compound	symmetry	functional	remark	result
AlGaN (18.75% Al)/AlGaN (75% Al) interface, strained to Al0.1875Ga0.8125N (0001)	-	HSE06+SOC	this method failed a lab check: barrier for holes	VBO (Al0.1875Ga0.8125N relative to Al0.75Ga0.25N) 0.339 eV
cubic Sn2C	Fm-3m	PET-MAD-S 1.6 (machine-learned potential)	-	formation energy 1.5 eV per atom